Q: What does DFT (PBEsol) give for xenotime-type LuAsO₄?
A: The K0 is 146 GPa.

Task: estimate the DFT (PBE) result for orthorhombic GaAlN₂ in Pna2₁.
Answer: K0 183 GPa

Task: estimate the EAM (force field) result for Ta2Mo3 in R-3m.
Answer: K0 231 GPa

Task: estimate the DFT (PBEsol) result for rocksalt MgS (at p = 15 GPa).
Answer: K0 136 GPa
Experimentally, MgS (Fm-3m) at ambient pressure has a bulk modulus of 78.9 GPa.